Calculated properties

monoclinic LaAuS2 [P2_1/m] by LDA (VWN) => calculated bandgap energy 1.36 eV
KNaLiAs [R3m] by HSE06 hybrid DFT => calculated bandgap energy 0.80 eV
Ba2Al3FeO8 [P3] by GGA-PBEsol => calculated bandgap energy 1.73 eV
triclinic K3Os(SO2)(CN)4·H2O [P-1] by HSE06 hybrid DFT => calculated bandgap energy 3.45 eV
cubic SrPdGe [P2_13] by r2SCAN meta-GGA => calculated bandgap energy 0.00 eV
L12 HfPt3 [Pm-3m] by r2SCAN meta-GGA => calculated bandgap energy 0.00 eV
Cu0.75Ag1.25CdSiS4 [Pmn2_1], statistically disordered mixed crystal by HSE06 hybrid DFT => calculated bandgap energy 2.22 eV
rhombohedral In5Ga2N7 [R3m] by HSE06 hybrid DFT => calculated bandgap energy 0.79 eV
MgSc2ON2 [P21/m] by HSE06 hybrid DFT => calculated bandgap energy 2.39 eV
Cd5S2SeTe2 [I4mm], at 2 GPa by r2SCAN meta-GGA => calculated bandgap energy 0.00 eV
tetragonal Ca3EuCl4F4 [P4mm] by HSE06 hybrid DFT => calculated bandgap energy 3.23 eV
rhombohedral MgMnN2 [R-3m] by HSE06 hybrid DFT => calculated bandgap energy 1.98 eV
orthorhombic SrV3O9 [C222_1] by HSE06 hybrid DFT => calculated bandgap energy 1.55 eV
monoclinic Tl2Ac2PaS6 [C2/m] by r2SCAN+rVV10 => calculated bandgap energy 0.75 eV
Nb2PtAl3 [P63/mmc] by vdW-DF-cx => calculated bandgap energy 0.00 eV
hexagonal La3CuSiSe7 [P6_3] by r2SCAN+rVV10 => calculated bandgap energy 1.76 eV